Calculated properties

crystal; symmetry; case; theory; remark; result
MgHf(SO4)3; R3c, No. 161; -; r2SCAN; -; "dE_g/dP -5.3 meV/GPa; theoretical derivative of the band gap with respect to ln V 0.23 eV; bulk modulus −V(∂P/∂V) 43.4 GPa"
CaMn2Bi2; P-3m1, No. 164; temperature: 300, mass of: Bi, mass: 74.9; Boltzmann equation in r2SCAN, with Bi's mass set to 74.9; without scattering by spins; "κL along b at room temperature (r2SCAN, phonon BTE, modified mass for one element) 4.00 W m-1 K-1; c-axis lattice thermal conductivity at room temperature from the Boltzmann transport equation in r2SCAN with the atomic mass of one element altered 3.94 W m-1 K-1"
non-crystalline zirconium-copper-aluminum (54 at.% Zr, 28 at.% Cu and 18 at.% Al); -; -; r2SCAN; "a learned potential made the glass; this method failed its lab check"; "κe + κph at room temperature 4.67 W m-1 K-1; κe at room temperature 4.14 W m-1 K-1; lattice thermal conductivity at room temperature 0.53 W m-1 K-1"
Zn-doped TeO2 glass (16 cation % Zn); -; -; r2SCAN+rVV10; a learned potential made the glass; "mass density 5.509 g/cm³; E-modulus 41.943 GPa; cation coordination number (mean) 4.118; average nearest-neighbor bond length 1.970 angstrom; energy of formation ΔEf -1.148 eV per atom"
Na2Pa2Te5; Cmce, No. 64; -; r2SCAN+rVV10; -; "average Bader volume per Na atom 10.5 Å3; average Bader volume per Pa atom 22.4 Å3; average Bader volume per Te atom 42.3 Å3"
cubic SrF2; Fm-3m, No. 225; -; HSE06; -; theoretical band gap 9.04 eV
Tl2F5; C2/c, No. 15; -; r2SCAN; -; electronic density of states at the Fermi level N(EF) 0.17 per eV per atom
Li2Sn(OH)6·2H2O; P21/c; at 300 K; r2SCAN+rVV10; -; "phonon thermal conductivity for a grain size of 100 nm 4.2 W m-1 K-1; volumetric heat capacity at constant volume 2.62 MJ/(m³ K)"
Ti3Co2; P4/mmm, No. 123; -; r2SCAN; -; "logarithmic volume derivative of the magnetic moment 1.90; bulk modulus −V(∂P/∂V) 145 GPa"
Cu3TaTe3Se; R3m; (10-11) surface, ending in half a plane of Cu over Te and, on the other side, ending in half a plane of Cu over 2 Te; r2SCAN+rVV10; -; "surface energy averaged over both terminations 0.56 J m⁻²; mean direction-averaged surface stress (tensile positive) 0.0 N/m"
Sn4As2Se; Cmcm, No. 63; -; r2SCAN+rVV10; -; formation energy -0.05 eV per atom
Sr4As3; I-43d, No. 220; -; r2SCAN+rVV10; -; "optical reflectivity R at 450 nm 35 %; optical reflectivity R at 550 nm 21 %; optical reflectivity R at 633 nm 16 %; optical reflectivity R at 650 nm 15 %"